r²SCAN+U shifted to the HSE06 gap run on monoclinic Na2NiV2O4F6·2H2O (P21/c, no. 14) finished: RI (λ = 589 nm, ⊥ ab plane) = 1.63, refractive index along the a axis at 589 nm = 1.79, index of refraction for b-polarized light (589 nm) = 1.97